DFT results

Compound, System, Theory, Remark, Result
amorphous O0.5714In0.1429Ga0.1429Zn0.1429, O_i, HSE, this method failed its lab check; a learned potential made the glass, site-to-site standard deviation of the ε(+1/0) transition level relative to the valence band maximum 0.22 eV; site-to-site standard deviation of the ε(0/-1) transition level relative to the valence band maximum 0.11 eV; site-to-site standard deviation of the ε(-1/-2) transition level relative to the valence band maximum 0.25 eV; site-to-site standard deviation of the ε(0/-2) transition level relative to the valence band maximum 0.13 eV
amorphous O0.7143Ta0.2857, Si_Ta, HSE, this method failed its lab check; a learned potential made the glass; the carrier often lies away from the defect, site-to-site standard deviation of the ε(0/-1) transition level relative to the valence band maximum 0.32 eV; site-to-site standard deviation of the ε(-1/-2) transition level relative to the valence band maximum 0.20 eV; site-to-site standard deviation of the ε(-2/-3) transition level relative to the valence band maximum 0.35 eV; site-to-site standard deviation of the ε(-1/-3) transition level relative to the valence band maximum 0.26 eV